r²SCAN run on Y16Cu2P8S7 [P-3m1] finished: cell volume (33 atoms) = 720.4 Å³
GGA-PBE run on Pb5SSe4 [Immm] finished: volume of the conventional unit cell = 589.2 Å³, number of atoms in the cell = 20, volume per atom = 29.46 Å³